Calculations on Cr4MnCdSe8 (space group #216) with mBEEF yield a magnetic moment of 17.00 μB/formula unit. Calculations on SrNb5Se8 (space group C2/m) with DFT (r2SCAN) yield a magnetic moment of 0.00 μB/formula unit. Calculations on tricalcium tungstate (Ca3WO6) (space group #146) with DFT (r2SCAN) yield a magnetic moment of 0.00 μB/formula unit. Calculations on RuSeS (space group #198) with DFT (r2SCAN) yield a magnetic moment of 0.00 μB/formula unit. Calculations on VMg2O3 (space group #71) with hybrid DFT (HSE06) yield a magnetic moment of 0.00 μB/formula unit. With DFT (r2SCAN), we obtain for YLiH4 (space group #11) a magnetic moment of 0.00 μB/formula unit. Calculations on Ni2CoO2(BO3) (space group P2/m) with DFT (r2SCAN) yield a magnetic moment of 0.00 μB/formula unit. Calculations on VGa2CoTe6 (space group #166) with r²SCAN+rVV10 yield a magnetic moment of 0.00 μB/formula unit. With DFT (r2SCAN), we obtain for OsMn2 (space group #62) a magnetic moment of 0.00 μB/formula unit. Calculations on AlHf2B (space group #194) with DFT (r2SCAN) yield a magnetic moment of 0.00 μB/formula unit. Calculations on NaV2O4 (space group C2/c) with B3LYP yield a magnetic moment of 3.00 μB/formula unit. Calculations on TiGd3O6 (space group #146) with r²SCAN+U yield a magnetic moment of 0.00 μB/formula unit.